Calculated properties

Crystal, Space group, Method, Result
orthorhombic V3Pd6Zn2Cd, Cmmm, SevenNet-0 (machine-learned potential), unit cell volume (24 atoms) 364.0 Å³; volume per atom 15.17 Å³
tetragonal VMoN2, P4/mmm, AM05, unit cell volume 37.11 Å³; number of atoms in the cell 4
orthorhombic PdCu3Al2, Fddd, DFT-r2SCAN, unit cell volume (48 atoms) 618.2 Å³; volume per atom 12.88 Å³
rock-salt rubidium fluoride, Fm-3m, PBE+D3(BJ), unit cell volume (8 atoms) 184.1 Å³
Li2ZrMoO6, R3, DFT-PBEsol, "unit cell volume (hexagonal axes, 30 atoms) 334.1 Å³"
cubic LiSmHoAl, F-43m, DFT-r2SCAN, unit cell volume 395.8 Å³; number of atoms in the cell 16
double perovskite Sr2InNbO6, P21/c, BLYP, unit cell volume 283.8 Å³; number of formula units Z 2
tetragonal Pb2HfTaO6, P4/mmm, MACE-MPA-0 (machine-learned potential), unit cell volume 140.4 Å³; number of atoms in the cell 10; volume per atom 14.04 Å³
tetragonal CaMgLa4Zn6, I4/mmm, HSE03, unit cell volume (Z = 2) 611.6 Å³
Ba3Cu2ZnAs3, P-62m, DFT-PBE, unit cell volume (9 atoms) 234.5 Å³
hexagonal Ti4N3, P63mc, r2SCAN+rVV10, unit cell volume 148.8 Å³; number of formula units Z 2
monoclinic Mg2B6O11, C2, r2SCAN0, unit cell volume 291.8 Å³; number of atoms in the cell 38; volume per atom 7.680 Å³
filled skutterudite NaFe4Sb12, -, DFT-PBE, unit cell volume (Z = 2) 779.7 Å³; volume per atom 22.93 Å³
W3TiSe5Te3, Pm, PBE+D3(BJ), unit cell volume 259.0 Å³; number of formula units Z 1
rhombohedral Lu8C3N, R-3m, DFT-HSE06, "unit cell volume (hexagonal axes, 36 atoms) 732.7 Å³; volume per atom 20.35 Å³"
monoclinic NiIrGe2, P21, r2SCAN+rVV10, unit cell volume (Z = 2) 108.8 Å³; volume per atom 13.60 Å³
rhombohedral Pb2AuO2I, R-3m, DFT (LDA), unit cell volume (hexagonal axes) 427.3 Å³; number of formula units Z 3
CsBa2PCl2, P63/mmc, r2SCAN+rVV10, unit cell volume (12 atoms) 439.8 Å³; volume per atom 36.65 Å³
MgSc3Ag2, P4/mmm, r2SCAN+SOC, unit cell volume 126.2 Å³; number of atoms in the cell 6
trigonal GeSi4C5, P3m1, GFN1-xTB (tight binding), unit cell volume 114.7 Å³; number of atoms in the cell 10; volume per atom 11.47 Å³
rhombohedral Fe8Co, R-3, DFT-r2SCAN, unit cell volume (hexagonal axes) 314.0 Å³; number of atoms in the cell 27
monoclinic Ba2LaNbO6, C2/m, PET-MAD-S 1.6 (machine-learned potential), unit cell volume (Z = 2) 323.2 Å³
Bi2TiO5, Cmc21, DFT-r2SCAN, unit cell volume (Z = 4) 496.6 Å³
BaRu2O4, Pmmn, DFT-r2SCAN, unit cell volume 192.2 Å³; number of formula units Z 2